DFT results

DFT (PBE) run on zinc selenide (ZnSe) finished: average linear thermal expansion coefficient at 300 K = 8.695 10⁻⁶/K, heat-capacity-weighted average of the mode Grüneisen parameters at 300 K = 0.885, isobaric heat capacity at 300 K = 47.88 J/(mol K), entropy at 298.15 K = 74.42 J/(mol K) [experimental value: linear thermal expansion coefficient = 7.1 10⁻⁶/K (sphalerite), Grüneisen parameter = 0 (zincblende, low-temperature limit, from thermal expansion), heat capacity = 49 J/(mol K) (sphalerite), standard entropy = 71.94 J/(mol K) (α, 298.15 K)]